compound; symmetry; method; electronic density of states at the Fermi level N(EF) [per eV per atom]
Ta2PtSe4S2; #12; r²SCAN+rVV10; 0.13